{"compound": "Na4OBr2", "space_group": "I4/mmm", "method": "GGA-PBEsol", "unit cell volume (14 atoms) [Å³]": 300.6}
{"compound": "TlIn2N3O6", "space_group": "C2", "method": "rSCAN", "unit-cell volume (24 atoms) [Å³]": 378.3}
{"compound": "ordered Zr₀.₅Ti₀.₅S₂", "space_group": "#13", "method": "r²SCAN", "volume of the unit cell [Å³]": 265.6, "number of atoms in the cell": 12, "volume per atom [Å³]": 22.13}
{"compound": "AlB", "space_group": "R-3m", "method": "rev-vdW-DF2", "volume of the conventional unit cell (hexagonal axes, Z = 6) [Å³]": 129.2}
{"compound": "francium zirconium sulfide Fr₂ZrS₃", "space_group": "#63", "method": "r²SCAN+rVV10", "unit-cell volume [Å³]": 826.1, "number of atoms in the cell": 24, "volume per atom [Å³]": 34.42}
{"compound": "AgCu₉ intermetallic", "space_group": "#123", "method": "r²SCAN", "unit cell volume [Å³]": 120.6, "number of formula units Z": 1}
{"compound": "tantalum molybdenum carbide Ta₄Mo₂C₃", "space_group": "#156", "method": "PET-OMat-S (machine-learned potential)", "unit-cell volume (9 atoms) [Å³]": 121.4}
{"compound": "magnesium cobalt ruthenium arsenide Mg₂CoRuAs₂", "space_group": "#72", "method": "r²SCAN", "conventional cell volume [Å³]": 387.6, "number of formula units Z": 4}
{"compound": "Sc₂TeI₄", "space_group": "#229", "method": "r²SCAN+rVV10", "unit cell volume [Å³]": 1598, "number of formula units Z": 6}
{"compound": "Ir5Al3", "space_group": "Cmmm", "method": "vdW-DF-cx", "unit cell volume (16 atoms) [Å³]": 223.4}
{"compound": "scandium titanium tantalum carbide Sc₁₇Ti₄Ta₄C₂₁", "space_group": "#2", "method": "r²SCAN", "unit cell volume [Å³]": 609.0, "number of formula units Z": 1}
{"compound": "vacancy-ordered double perovskite Cs₂ZrBr₆", "method": "optB88-vdW", "cell volume V (36 atoms) [Å³]": 1284, "volume per atom [Å³]": 35.66}
{"compound": "chalcopyrite MgSiAs₂", "method": "vdW-DF3-opt2", "cell volume V [Å³]": 380.7, "number of formula units Z": 4}
{"compound": "ordered Ga₀.₅Al₀.₅", "space_group": "#166", "method": "PBE+D4", "remark": "doubtful: the k-mesh, or the interpolation on it, may be too coarse", "unit-cell volume (hexagonal axes, 6 atoms) [Å³]": 98.81}
{"compound": "manganese palladium rhodium sulfide MnPdRh₂S₈", "space_group": "#10", "method": "r²SCAN", "cell volume [Å³]": 204.8, "number of formula units Z": 1}
{"compound": "Lu2Ge2O7", "space_group": "C2/m", "method": "mBEEF", "cell volume [Å³]": 300.5, "number of atoms in the cell": 22, "volume per atom [Å³]": 13.66}
{"compound": "TiRhZnAl", "space_group": "F-43m", "method": "r²SCAN", "unit-cell volume (Z = 4) [Å³]": 228.0}
{"compound": "Mn2FeCl6", "space_group": "P42/mnm", "method": "r²SCAN+U", "cell volume V [Å³]": 404.5, "number of formula units Z": 2}
{"compound": "LiH", "space_group": "Fm-3m", "method": "GGA-PBE", "volume of the unit cell (8 atoms) [Å³]": 64.56, "volume per atom [Å³]": 8.070}
{"compound": "zinc nickel oxide Zn₅NiO₆", "space_group": "#12", "method": "PET-OMat-S (machine-learned potential)", "unit-cell volume (24 atoms) [Å³]": 241.7}
{"compound": "PtCu3As2", "space_group": "P-4m2", "method": "DFT-LDA", "unit cell volume [Å³]": 85.30, "number of atoms in the cell": 6}
{"compound": "AuAg₂Sn intermetallic", "space_group": "#123", "method": "GGA-PBEsol", "conventional cell volume (Z = 1) [Å³]": 73.00}
{"compound": "ZnSiN₂", "space_group": "#160", "method": "GGA-PBEsol", "volume of the conventional unit cell (hexagonal axes, Z = 3) [Å³]": 125.5}
{"compound": "tantalum germanide Ta₃Ge₅", "space_group": "#47", "method": "GGA-PBEsol", "unit cell volume (Z = 1) [Å³]": 135.2}